Crystal & Space group & Functional & Remark & Magnetic moment [μB/formula unit] \\
\hline
Ag$_{2}$InTe$_{3}$ & C2/m, no. 12 & r²SCAN+rVV10 & - & 0.00 \\
BaLaZnTaO6 & Pc & DFT-HSE06 & - & 0.00 \\
CsLa$_{2}$SbS$_{2}$ & P$\bar{3}$m1, no. 164 & r²SCAN+rVV10 & - & 0.00 \\
EuAl$_{2}$Te$_{4}$ & I422, no. 97 & DFT-PBE & - & 0.00 \\
TiV$_{2}$SnS$_{8}$ & P2/m, no. 10 & DFT (LDA) & another spin order may be lower & 1.57 \\
C15 TiFe2 & Fd-3m & DFT-PBE & - & 2.8 \\
WNbVMoO$_{10}$ & Pmm2, no. 25 & DFT-HSE06 & - & 0.00 \\
MnReSbO$_{7}$ & P$\bar{3}$, no. 147 & r²SCAN+U+rVV10 & - & 0.00 \\
HoAu$_{3}$ & Pmmn, no. 59 & DFT-r2SCAN & 4f moments left out & 0.00 \\
Sr$_{2}$LaO$_{3}$ & R$\bar{3}$m, no. 166 & r²SCAN+rVV10 & - & 0.00 \\
orthorhombic rhodium monogermanide & - & DFT-r2SCAN & - & 0.00 \\
Nb$_{3}$Ni$_{5}$Sb$_{5}$ & I$\bar{4}$m2, no. 119 & DFT-PBE & - & 0.00 \\
LiIrNbO6 & P42nm & DFT-r2SCAN & - & 0.00 \\
MnRhP & Pnma, no. 62 & DFT-r2SCAN & - & 3.3 \\
Rb$_{2}$CuNiCl$_{6}$ & P$\bar{3}$m1, no. 164 & HSE12s & another spin order may be lower & 3.0 \\
YCo$_{4}$Ge$_{2}$ & P4$_{2}$/mnm, no. 136 & DFT-r2SCAN & - & 6.10 \\
La$_{3}$FeAl$_{2}$O$_{9}$ & P4/mmm, no. 123 & DFT-PBE & another spin order may be lower & 2.32 \\
HgMo$_{2}$Te$_{4}$ & P$\bar{6}$m2, no. 187 & r²SCAN+rVV10 & - & 0.00 \\
NiIn$_{2}$O$_{4}$ & I4/mmm, no. 139 & DFT-r2SCAN & another spin order may be lower & 1.70 \\
Nb$_{6}$AuIn & P4/mmm, no. 123 & DFT-r2SCAN & - & 0.00 \\
AgPb$_{2}$MnCl$_{8}$ & P2/m, no. 10 & r²SCAN+U+rVV10 & - & 0.00 \\
Ba$_{3}$MgRe$_{2}$O$_{9}$ & P$\bar{3}$m1, no. 164 & DFT-r2SCAN & - & 0.00 \\
Sc$_{3}$TiO$_{2}$N$_{2}$ & R$\bar{3}$m, no. 166 & DFT-r2SCAN & - & 0.00 \\
Tl2InTe2Se2 & P-4m2 & r²SCAN+rVV10 & - & 0.00 \\
Na$_{2}$Cd$_{3}$S$_{6}$ & P$\bar{4}$m2, no. 115 & r²SCAN+rVV10 & - & 0.00 \\
cobalt monosilicide & P4/mmm, no. 123 & DFT-PBEsol & - & 0.44 \\
dimercury oxide & P2$_{1}$/m, no. 11 & rev-vdW-DF2 & - & 0.00 \\
HfTaMoS$_{6}$ & R3, no. 146 & DFT (LDA) & - & 0.00 \\
SrMg7Cd24Te32 & Fmm2 & HSEsol & - & 0.00 \\
MoCo & Pm-3m & DFT-PBEsol & not the ground state & 1.80 \\
MgCd$_{2}$BeS$_{4}$ & Pc, no. 7 & DFT-HSE06 & - & 0.00 \\
Ca$_{2}$BiInO$_{6}$ & R$\bar{3}$, no. 148 & r²SCANh & - & 0.00 \\